Calculated properties

tetragonal ordered Ta1.5Nb1.5Sb [No. 99] by r²SCAN -> formation energy -0.12 eV per atom
orthorhombic WRuCoPd [No. 47] by PBEsol -> formation energy 0.02 eV per atom
LaYAl2 [P4/mmm] by r2SCAN+SOC -> formation energy -0.43 eV per atom
orthorhombic SrPt [No. 62] by r²SCAN -> formation energy -0.86 eV per atom
rhombohedral CsKSn2O3 [No. 166] by r2SCAN+rVV10 -> formation energy -1.59 eV per atom
orthorhombic Ca3PN [No. 62] by r²SCAN -> formation energy -1.25 eV per atom
NaCl-type TlI by r²SCAN -> formation energy -0.76 eV per atom [measured: TlI (Cmcm): formation enthalpy = -123.8 kJ/mol, or -0.6416 eV/atom (298 K)]
rhombohedral CsYTe3O8 [No. 148] by PBE+D3 -> formation energy -1.74 eV per atom